First-principles data

Within r²SCAN+rVV10, Tl2SiCl6 (Fm-3m) is found to have a volume of the conventional unit cell (Z = 4) of 881.3 Å³.
PdAu3Sn6 (P2_1/c) was studied in PBEsol, where its unit-cell volume equals 450.2 Å³, its number of formula units Z equals 2 and its volume per atom equals 22.51 Å³.
Within PBE+D3(BJ), CdSnO2 (P4mm) (remark: doubtful) is found to have a unit cell volume (Z = 1) of 66.77 Å³.
NaLi2AuS2 (Ibam) was studied in HSE06, where its unit cell volume equals 452.6 Å³, its number of formula units Z equals 4 and its volume per atom equals 18.86 Å³.
Mg5GaSn (P4/mmm) was studied in PET-OMAD-S (machine-learned potential), where its volume of the conventional unit cell (Z = 1) equals 153.5 Å³.
NbC2 (P6/mmm) was studied in r2SCAN, where its volume of the conventional unit cell (Z = 1) equals 27.23 Å³.
Within r2SCAN, PbCdSnTe3 (Imm2) is found to have a cell volume of 381.7 Å³, a number of atoms in the cell of 12 and a volume per atom of 31.81 Å³.
SrPb2Te2Se (Immm) was studied in r2SCAN, where its unit cell volume (12 atoms) equals 407.4 Å³.
Within r2SCAN, Na4CoO3 (Cc) is found to have a volume of the conventional unit cell (32 atoms) of 460.8 Å³.
rock-salt RbCl (Fm-3m) was studied in r2SCAN, where its cell volume (Z = 4) equals 288.9 Å³.
MnFe4Ga (P-1) was studied in r2SCAN, where its volume of the unit cell equals 150.1 Å³ and its number of atoms in the cell equals 12.
Within PBE, Ni2InSb (Immm) is found to have a unit cell volume of 132.0 Å³, a number of formula units Z of 2 and a volume per atom of 16.51 Å³.
Within PBEsol, TaVSi2As2 (P4mm) is found to have a cell volume (Z = 1) of 89.64 Å³.
Na2Yb2Bi2F (I4/mmm) was studied in r2SCAN, where its unit cell volume (14 atoms) equals 395.8 Å³.
Within r2SCAN, Mn2Co5Si12 (P4/mmm) is found to have a unit cell volume of 235.6 Å³ and a number of atoms in the cell of 19.
Cd3ZnTe3Se (Cm) was studied in Stillinger-Weber (force field), where its cell volume V equals 493.6 Å³, its number of formula units Z equals 2 and its volume per atom equals 30.85 Å³.